DFT results

Formula; Symmetry; Case; experimental value; Method; Remark; Result
Bi2 Li1 O6 Tl1; R3; -; -; DFT (r2SCAN); -; "mean Bader charge (Li) 0.91 e; mean Bader charge (Tl) 1.56 e; mean Bader charge (Bi) 2.28 e; mean Bader charge (O) -1.17 e"
Ba2 Bi2 O7; Imma; K_Ba, site 4c at 0.25 0.25 0.25, in equilibrium with the phases into which the crystal would decompose; -; r2SCAN with HSE06 band edges; further charges may be stable; formation energy with Fermi level in mid gap 1.52 eV
MgAu(110) [Pm-3m] on a Pt2Ge(10-11) [P-62m] substrate; -; -; -; r2SCAN+rVV10; -; "work of separation 2.46 J/m²; shortest distance across 2.57 Å; contact potential -1.03 eV"
S8 Ti4 V1; R-3m; -; -; r2SCAN + spin-orbit coupling; -; "magnetic anisotropy constant -0.032 MJ/m³; magnetic anisotropy energy -0.024 meV per magnetic atom; spin magnetisation 0.05 T"
C16H14Cl2N2O2; P-1; -; -; r2SCAN+rVV10; -; "gap slope with pressure -91.9 meV/GPa; calculated gap slope with log volume 1.19 eV; calculated least direct gap slope with log volume 0.68 eV; hydrostatic bulk modulus 13.0 GPa"
Sr0.5Ca0.5TiO3/KNbO3 on YScO3(001); -; -; -; a dielectric-dependent hybrid + spin-orbit coupling; this method failed a lab check: barrier for electrons; electron barrier from the first layer into the second -0.789 eV
Sr2FeMoO6; I4/mmm; -; saturation moment per atom 0.3 μB (double perovskite, polycrystal, reduced by Fe/Mo antisite disorder); hybrid DFT (HSE06); doubtful; net moment 0.4 μB/atom
BaPtGe3; I4mm; -; -; DFT (r2SCAN); -; "field gradient Vzz (Ba) 2.18 ×10²¹ V/m²; field gradient's asymmetry (Ba) 0.00; quadrupole coupling size (Ba) 12.4 MHz; highest NQR line (Ba) 6.21 MHz"
At1 Bi1 Cd1 O2; P21/m; -; -; r2SCAN+rVV10; -; "energy above hull 7 meV/atom; density 8.27 g/cm³; formation energy with spin-orbit coupling -1.002 eV/atom"
C24H26N4S2; P-1; -; -; r2SCAN+rVV10; -; "energy above hull 170 meV/atom; cohesive energy 4.88 eV/atom; density 1.42 g/cm³"
amorphous La39Ti37Si24 oxide; -; -; -; r2SCAN+rVV10; a learned potential made the glass; "electronic dielectric constant 4.00; static dielectric constant 18.9"
Mn2 Pd1 Rh1; Cmmm; -; -; DFT (r2SCAN); -; "field gradient Vzz (Pd) 2.62 ×10²¹ V/m²; field gradient's asymmetry (Pd) 0.88; quadrupole coupling size (Pd) 41.8 MHz; highest NQR line (Pd) 11.3 MHz"